DFT results

* MoW2Te6 in P-6m2: r2SCAN with spin–orbit coupling CB spin splitting 73 meV